Task: estimate the PBE result for B2 Ge1 Mg1 O6 in R-3.
Answer: density 3.94 g/cm³ and cohesive energy 5.90 eV/atom

Task: estimate the PBE result for Bi1 Ge2 Sb1 Se4 Te1 in Cm.
Answer: density 5.714 g/cm³, mean distance to the nearest neighbour 2.660 Å, lattice constant a 13.27 Å, lattice constant b 5.868 Å, lattice constant c 9.445 Å and β of the conventional cell 133.4 °

Task: estimate the r2SCAN result for B1 Co1 in Cmcm.
Answer: density 7.59 g/cm³, cohesive energy 5.73 eV/atom and states at Fermi level 0.313 per eV per atom
Experimentally, B1 Co1 (Pnma) has a density of 7.25 g/cm³ (291 K).

Task: estimate the r2SCAN result for Ca1 Gd2 In1 N1 in P4/mmm.
Answer: density 6.91 g/cm³, energy above competing phases -3 meV/atom, cohesive energy 4.50 eV/atom and states at Fermi level 0.09 per eV per atom

Task: estimate the r2SCAN result for Al1 Ca1 Ir2 in R-3m.
Answer: density 10.78 g/cm³, energy above competing phases 48 meV/atom, cohesive energy 5.70 eV/atom and states at Fermi level 0.62 per eV per atom

Q: What does r2SCAN give for Ba1 Se2 Zn1 in Cmc2_1?
A: The density is 5.31 g/cm³, the energy above competing phases is 42 meV/atom and the cohesive energy is 3.72 eV/atom.

Task: estimate the PBE result for Ge4 Pt1 Rb4 in I-4.
Answer: density 3.80 g/cm³, energy above competing phases 17 meV/atom and cohesive energy 2.85 eV/atom

Task: estimate the r2SCAN result for Ba4 Cu3 O12 W1 in R-3m.
Answer: density 6.99 g/cm³, energy above competing phases 55 meV/atom and cohesive energy 5.14 eV/atom

Q: What does r2SCAN give for As1 Co1 K1 in P4/nmm?
A: The density is 3.55 g/cm³, the cohesive energy is 3.14 eV/atom and the states at Fermi level is 0.575 per eV per atom.

Task: estimate the r2SCAN result for Ca1 Ge2 Ru4 Zn2 in I4/mmm.
Answer: density 8.32 g/cm³, energy above competing phases 189 meV/atom, cohesive energy 4.39 eV/atom and states at Fermi level 0.87 per eV per atom

Q: What does r2SCAN give for AgBe2C in P-3m1?
A: The density is 5.72 g/cm³ and the states at Fermi level is 0.162 per eV per atom.

Task: estimate the r2SCAN+U result for Fe4 K13 O17 in P-1.
Answer: density 2.69 g/cm³ and energy above competing phases 75 meV/atom

Task: estimate the r2SCAN result for Ti4TaMo2In in P4/mmm (no spin).
Answer: density 8.26 g/cm³, cohesive energy 5.17 eV/atom and states at Fermi level 1.156 per eV per atom

Q: What does r2SCAN give for Li1 O4 Sc1 Ti1 in Imma?
A: The density is 3.44 g/cm³, the energy above competing phases is 46 meV/atom and the cohesive energy is 6.37 eV/atom.

Task: estimate the r2SCAN+rVV10 result for Cs2 Mn3 S4 in Ibam.
Answer: density 4.00 g/cm³, energy above competing phases -93 meV/atom and cohesive energy 4.04 eV/atom
In the lab, Cs2 Mn3 S4 (Ibam) shows a density of 3.86 g/cm³ (orthorhombic, single crystal, X-ray).

Task: estimate the r2SCAN result for Al1 Cs1 F6 K1 Li1 in F-43m.
Answer: density 3.85 g/cm³ and cohesive energy 4.60 eV/atom